{"compound": "Al5Au2Mg3", "space_group": "C2/m", "method": "r2SCAN meta-GGA", "theoretical density [g/cm^3]": 5.44, "decomposition energy ΔE_d (compound minus competing phases) [meV/atom]": 28, "cohesive energy [eV/atom]": 3.29, "electronic DOS g(E_F) [per eV per atom]": 0.24}
{"compound": "YAu3O6", "space_group": "Pmmn", "method": "r2SCAN+rVV10", "theoretical density [g/cm^3]": 9.27, "decomposition energy ΔE_d (compound minus competing phases) [meV/atom]": -11, "cohesive energy [eV/atom]": 4.45}
{"compound": "BePb3STe3", "space_group": "R3m", "method": "HSE06 hybrid DFT", "theoretical density [g/cm^3]": 6.341, "avg. NN distance r_NN [Å]": 2.546, "a-axis lattice constant [Å]": 8.605, "lattice parameter c [Å]": 12.81, "mean Pb-site bond distance (CN = 4) [Å]": 3.068}
{"compound": "AlGa3N2PAs", "space_group": "Cm", "method": "r2SCAN meta-GGA", "theoretical density [g/cm^3]": 4.876, "avg. NN distance r_NN [Å]": 2.087, "a-axis lattice constant [Å]": 7.132, "b [Å]": 7.086, "lattice parameter c [Å]": 6.128, "conventional unit-cell parameter β [deg]": 125.5}
{"compound": "calcite-type nickelous carbonate", "measured": "density 4.4 g/cm³", "method": "r2SCAN+U", "theoretical density [g/cm^3]": 4.38, "decomposition energy ΔE_d (compound minus competing phases) [meV/atom]": -135}
{"compound": "O8SiSn6", "space_group": "P63mc", "method": "r2SCAN meta-GGA", "theoretical density [g/cm^3]": 5.24}
{"compound": "glassy GeSeS (atomic ratio Ge:Se:S = 39:53:8)", "method": "r2SCAN+rVV10", "remark": "a learned potential made the glass", "density (d) [g/cm^3]": 4.263, "elastic modulus (E) [GPa]": 21.788, "mean coordination": 2.747, "average nearest-neighbor bond length [Å]": 2.386, "formation energy E_f [eV/atom]": -0.192}
{"compound": "HfMnSi", "space_group": "Pnma", "method": "r2SCAN meta-GGA", "theoretical density [g/cm^3]": 9.26, "decomposition energy ΔE_d (compound minus competing phases) [meV/atom]": -89, "cohesive energy [eV/atom]": 5.48, "electronic DOS g(E_F) [per eV per atom]": 0.24}
{"compound": "amorphous Si85La15 oxide", "method": "a learned potential", "mass per unit volume [g/cm^3]": 2.801, "atomic density [atoms/nm³]": 65.380, "mean cation co-ordination number": 4.356}
{"compound": "AuGaY", "space_group": "P63/mmc", "method": "r2SCAN meta-GGA", "theoretical density [g/cm^3]": 9.478, "avg. NN distance r_NN [Å]": 2.778, "a-axis lattice constant [Å]": 4.492, "lattice parameter c [Å]": 7.130, "mean Ga-site bond distance (CN = 3) [Å]": 2.594}
{"compound": "Se2TbZr", "space_group": "R-3m", "method": "r2SCAN meta-GGA", "theoretical density [g/cm^3]": 7.61, "decomposition energy ΔE_d (compound minus competing phases) [meV/atom]": 207, "electronic DOS g(E_F) [per eV per atom]": 0.42}
{"compound": "amorphous Al79Nb21 oxide", "method": "r2SCAN+rVV10", "remark": "a learned potential made the glass", "mass per unit volume [g/cm^3]": 3.75}
{"compound": "glassy In–Zn–Si–Al–O (20.7 at.% In, 12.4 at.% Zn, 5.4 at.% Si, 2.9 at.% Al and 58.6 at.% O)", "method": "r2SCAN+rVV10", "remark": "a learned potential made the glass", "density (d) [g/cm^3]": 5.714, "elastic modulus (E) [GPa]": 97.450, "mean number of nearest neighbours around a cation": 4.897, "average nearest-neighbor bond length [Å]": 2.033, "formation energy E_f [eV/atom]": -2.020}
{"compound": "Cu2S3Se", "space_group": "P21", "method": "r2SCAN+rVV10", "theoretical density [g/cm^3]": 5.02, "decomposition energy ΔE_d (compound minus competing phases) [meV/atom]": 22, "cohesive energy [eV/atom]": 3.55, "electronic DOS g(E_F) [per eV per atom]": 0.51}
{"compound": "AlIr6Ti5", "space_group": "Immm", "method": "r2SCAN meta-GGA", "theoretical density [g/cm^3]": 13.4}
{"compound": "As2Bi2Se3", "space_group": "R-3m", "method": "r2SCAN+D4", "theoretical density [g/cm^3]": 7.10, "decomposition energy ΔE_d (compound minus competing phases) [meV/atom]": 72, "electronic DOS g(E_F) [per eV per atom]": 0.06}
{"compound": "FeRu3Si4", "space_group": "R-3m", "method": "r2SCAN meta-GGA", "theoretical density [g/cm^3]": 8.22, "decomposition energy ΔE_d (compound minus competing phases) [meV/atom]": 53, "cohesive energy [eV/atom]": 5.80, "electronic DOS g(E_F) [per eV per atom]": 0.10}
{"compound": "Se4Ti5", "space_group": "I4/m", "method": "r2SCAN meta-GGA", "theoretical density [g/cm^3]": 5.55, "decomposition energy ΔE_d (compound minus competing phases) [meV/atom]": -16, "cohesive energy [eV/atom]": 4.90, "electronic DOS g(E_F) [per eV per atom]": 0.48}
{"compound": "BBeO6SiY", "space_group": "P-1", "method": "r2SCAN meta-GGA", "theoretical density [g/cm^3]": 4.30, "decomposition energy ΔE_d (compound minus competing phases) [meV/atom]": 116, "cohesive energy [eV/atom]": 6.66}
{"compound": "glassy Si–P–Al–O (25.9 at.% Si, 4.9 at.% P, 2 at.% Al and 67.2 at.% O)", "method": "r2SCAN+rVV10", "remark": "a learned potential made the glass; the cells have voids", "mass per unit volume [g/cm^3]": 2.31}
{"compound": "In3ScTi2", "space_group": "Cmmm", "method": "r2SCAN meta-GGA", "theoretical density [g/cm^3]": 6.691, "avg. NN distance r_NN [Å]": 2.986, "a-axis lattice constant [Å]": 4.313, "b [Å]": 12.94, "lattice parameter c [Å]": 4.315, "mean Ti-site bond distance (CN = 12) [Å]": 3.039}
{"compound": "melt-quenched amorphous CuZrCoB (atomic ratio Cu:Zr:Co:B = 55:16:13:16)", "method": "r2SCAN meta-GGA", "remark": "a learned potential made the glass", "mass per unit volume [g/cm^3]": 7.93}
{"compound": "glassy Si–Mg–Sr–O (20.9 at.% Si, 12.3 at.% Mg, 6.3 at.% Sr and 60.5 at.% O)", "method": "r2SCAN+rVV10", "remark": "a learned potential made the glass", "mass per unit volume [g/cm^3]": 3.02}
{"compound": "amorphous Ge23Te40Se37", "method": "r2SCAN+rVV10", "remark": "a learned potential made the glass", "density (d) [g/cm^3]": 4.847, "elastic modulus (E) [GPa]": 15.8, "mean coordination": 2.51, "average nearest-neighbor bond length [Å]": 2.530, "formation energy E_f [eV/atom]": -0.0654}
{"compound": "BrSTb", "space_group": "Pmmn", "measured": "BrSTb (monoclinic, P21/c): density 5.79 g/cm³ (X-ray density)", "method": "rVV10", "remark": "not the ground state", "theoretical density [g/cm^3]": 5.085, "avg. NN distance r_NN [Å]": 2.782, "a-axis lattice constant [Å]": 4.129, "b [Å]": 5.412, "lattice parameter c [Å]": 7.918, "mean Tb-site bond distance (CN = 6) [Å]": 2.792}
{"compound": "GaTe (gallium monotelluride)", "space_group": "P-3m1", "measured": "GaTe (monoclinic, C2/m): density 5.44 g/cm³", "method": "r2SCAN meta-GGA", "theoretical density [g/cm^3]": 5.11, "decomposition energy ΔE_d (compound minus competing phases) [meV/atom]": 8, "cohesive energy [eV/atom]": 2.99}
{"compound": "melt-quenched amorphous CuNiP (atomic ratio Cu:Ni:P = 66:19:15)", "method": "r2SCAN meta-GGA", "remark": "a learned potential made the glass", "mass per unit volume [g/cm^3]": 8.19}
{"compound": "amorphous Ga11As9S80", "method": "a learned potential", "mass per unit volume [g/cm^3]": 2.507, "atomic density [atoms/nm³]": 37.679, "mean coordination number ⟨r⟩": 2.348}
{"compound": "Mn2V3O8", "space_group": "C2/m", "method": "r2SCAN+U", "theoretical density [g/cm^3]": 4.55, "decomposition energy ΔE_d (compound minus competing phases) [meV/atom]": 27}
{"compound": "B3Ga4N7", "space_group": "R3", "method": "HSE06 hybrid DFT", "theoretical density [g/cm^3]": 5.588, "avg. NN distance r_NN [Å]": 1.673, "a-axis lattice constant [Å]": 7.700, "lattice parameter c [Å]": 7.107, "mean first-shell distance at the N site [Å]": 1.654}
{"compound": "Ag3As7Sn", "space_group": "P21/m", "method": "r2SCAN meta-GGA", "theoretical density [g/cm^3]": 6.25, "decomposition energy ΔE_d (compound minus competing phases) [meV/atom]": 0, "cohesive energy [eV/atom]": 2.91}
{"compound": "In9Nd11Ru4", "space_group": "Cmmm", "method": "r2SCAN meta-GGA", "theoretical density [g/cm^3]": 7.99, "decomposition energy ΔE_d (compound minus competing phases) [meV/atom]": -17, "electronic DOS g(E_F) [per eV per atom]": 0.73}